DFT results

Crystal & Symmetry & Theory & Absorption cross section per particle volume (C_abs/V) for a small sphere immersed in water, 400 to 700 nm [μm²/μm³] & Absorption cross section per particle volume (C_abs/V) for a small sphere immersed in water, 700 to 1350 nm [μm²/μm³] \\
\hline
tetragonal Pt7Ga2Sn & I4/mmm, no. 139 & DFT (r2SCAN) & 14 & 3.3 \\
cubic Sr2Pd6Ge & Fm-3m, no. 225 & DFT (r2SCAN) & 21 & 6.5 \\
B2 DyMg & - & DFT (r2SCAN) & 18 & 5.6 \\
monoclinic CoNiP6 & C2/m, no. 12 & DFT (r2SCAN) & 6.4 & 3.4 \\
CaNiAl & Pbcm & DFT (r2SCAN) & 21 & 5.5 \\
cubic SrCa3Pd & Pm-3m, no. 221 & DFT (r2SCAN) & 59 & 6.7 \\
orthorhombic V3Mn4Al & Pmmm, no. 47 & DFT (r2SCAN) & 11 & 5.0 \\
cubic ordered Ga0.875Al0.125 & Fm-3m, no. 225 & DFT (r2SCAN) & 1.5 & 0.44 \\